DFT results

[r2SCAN] La4Y2Cu3P3O6 (space group Cmcm): unit-cell volume = 1228 Å³, number of formula units Z = 4
[r2SCAN] strontium zirconium trioxide (SrZrO3) (space group Pnma): volume of the unit cell = 277.8 Å³, number of atoms in the cell = 20
[PBEsol] CuDyGe2Ni (space group I-4m2): volume of the unit cell = 160.3 Å³, number of atoms in the cell = 10
[PBE] As2CaV2 (space group P-3m1): unit cell volume = 98.44 Å³, number of formula units Z = 1, volume per atom = 19.69 Å³